First-principles data

| crystal | system | functional | frequency at 50% cumulative lattice thermal conductivity [cm-1] | frequency at 90% cumulative lattice thermal conductivity [cm-1] |
|---|---|---|---|---|
| rooseveltite (BiAsO4) | for T = 300 K | r2SCAN meta-GGA | 45 | 349 |